DFT results

r2SCAN gives WPt₆Ag (space group #123) a colour CIELAB (L*) of 87, a colour CIELAB (a*) of 0.00, a colour CIELAB (b*) of 0.00 and a colour CIELAB (C*) of 0.00.
r2SCAN predicts that CuAu₅Zn₈ (space group #82) has a colour CIELAB (L*) of 90, a colour CIELAB (a*) of 1, a colour CIELAB (b*) of 0.00 and a colour CIELAB (C*) of 1.
r2SCAN gives Sc₄InC₂Sb (space group #187) a colour CIELAB (L*) of 75, a colour CIELAB (a*) of 0.00, a colour CIELAB (b*) of 8 and a colour CIELAB (C*) of 8.
r2SCAN gives Pd₄Cu₃Al₂ (space group #164) a colour CIELAB (L*) of 83, a colour CIELAB (a*) of 1, a colour CIELAB (b*) of 9 and a colour CIELAB (C*) of 9.